Calculated properties

We ran derived from a search for surface states (r2SCAN) on Ho3ScO6 (space group Ia-3) (remark: 4f levels left out) and found that its fraction of the bulk semilocal band gap retained at the surface is 84 %.